CaMnO3 (calcium manganate) (space group Pnma, orthorhombic), start: r²SCAN
functional: spin-polarised G0W0 from r2SCAN (with PBEsol+U's spin-orbit coupling added)
band gap by G0W0 from r2SCAN with spin-orbit coupling: 2.27 eV
splitting of the conduction edge between the spins by G0W0 from r2SCAN with spin-orbit coupling: 0.00 eV
margin from the conduction edge up to the lowest empty d level by G0W0 from r2SCAN with spin-orbit coupling: 0.00 eV